monoclinic FeIrO4 (P2/c, monoclinic) was studied in r2SCAN+U, where its energy above hull equals 56 meV/atom, its states at Fermi level equals 0.38 per eV per atom, its unenhanced Sommerfeld coefficient equals 5.40 mJ/(mol K²), its density equals 8.27 g/cm³ and its formation energy with spin-orbit coupling equals -1.216 eV/atom.
Within r2SCAN meta-GGA, CaRhP (I41md) is found to have an energy above hull of 34 meV/atom, a cohesive energy of 4.76 eV/atom, a states at Fermi level of 0.50 per eV per atom, an unenhanced Sommerfeld coefficient of 3.54 mJ/(mol K²) and a density of 5.06 g/cm³.
Within r2SCAN meta-GGA, tetragonal YbRuIrSi2 (I-4m2, tetragonal) is found to have an energy above hull of 0.0 meV/atom, a cohesive energy of 5.97 eV/atom, a states at Fermi level of 0.82 per eV per atom, an unenhanced Sommerfeld coefficient of 9.65 mJ/(mol K²), a density of 10.57 g/cm³ and a formation energy with spin-orbit coupling of -1.023 eV/atom.
tetragonal SrLaRu2Si2 (P4mm, tetragonal) was studied in r2SCAN meta-GGA, where its energy above hull equals 54 meV/atom, its cohesive energy equals 5.34 eV/atom, its states at Fermi level equals 0.60 per eV per atom, its unenhanced Sommerfeld coefficient equals 8.46 mJ/(mol K²) and its density equals 5.96 g/cm³.
hexagonal Zr5Co3 (P63/mcm, hexagonal) was studied in r2SCAN meta-GGA, where its energy above hull equals 116 meV/atom, its cohesive energy equals 5.45 eV/atom, its states at Fermi level equals 0.79 per eV per atom, its unenhanced Sommerfeld coefficient equals 14.88 mJ/(mol K²) and its density equals 7.33 g/cm³.
Within r2SCAN meta-GGA, monoclinic La11Ni4Si6 (C2/m, monoclinic) is found to have an energy above hull of 0.0 meV/atom, a cohesive energy of 4.91 eV/atom, a states at Fermi level of 0.57 per eV per atom, an unenhanced Sommerfeld coefficient of 28.4 mJ/(mol K²) and a density of 5.88 g/cm³.
trigonal Sc3Ni2Cu (P-3m1, trigonal) was studied in r2SCAN meta-GGA, where its energy above hull equals 3 meV/atom, its cohesive energy equals 4.61 eV/atom, its states at Fermi level equals 0.70 per eV per atom, its unenhanced Sommerfeld coefficient equals 9.84 mJ/(mol K²) and its density equals 5.46 g/cm³.
When Mg0.7Zn0.3 (amorphous) is measured, the density is 2.92 g/cm³. monoclinic ordered Mg0.7Zn0.3 (C2/m, monoclinic) was studied in r2SCAN meta-GGA, where its energy above hull equals 37 meV/atom, its cohesive energy equals 1.68 eV/atom, its states at Fermi level equals 0.34 per eV per atom, its unenhanced Sommerfeld coefficient equals 0.79 mJ/(mol K²) and its density equals 3.12 g/cm³.
hexagonal CaHgPb (P63/mmc, hexagonal) was studied in r2SCAN meta-GGA, where its energy above hull equals 96 meV/atom, its cohesive energy equals 2.22 eV/atom, its states at Fermi level equals 0.31 per eV per atom, its unenhanced Sommerfeld coefficient equals 2.16 mJ/(mol K²), its density equals 8.70 g/cm³ and its formation energy with spin-orbit coupling equals -0.472 eV/atom.
Within r2SCAN+rVV10, monoclinic Sc3SbTe2 (C2/c, monoclinic) is found to have an energy above hull of 41 meV/atom, a cohesive energy of 4.68 eV/atom, a states at Fermi level of 0.56 per eV per atom, an unenhanced Sommerfeld coefficient of 7.92 mJ/(mol K²), a density of 5.62 g/cm³ and a formation energy with spin-orbit coupling of -1.264 eV/atom.
Within r2SCAN meta-GGA, hexagonal TmRu3B2 (P6/mmm, hexagonal) is found to have an energy above hull of 28 meV/atom, a states at Fermi level of 0.59 per eV per atom, an unenhanced Sommerfeld coefficient of 8.34 mJ/(mol K²) and a density of 10.61 g/cm³.
orthorhombic Hf2ZrP (Cmcm, orthorhombic) was studied in r2SCAN meta-GGA, where its energy above hull equals 2 meV/atom, its cohesive energy equals 6.34 eV/atom, its states at Fermi level equals 0.61 per eV per atom, its unenhanced Sommerfeld coefficient equals 5.72 mJ/(mol K²), its density equals 10.26 g/cm³ and its formation energy with spin-orbit coupling equals -0.887 eV/atom.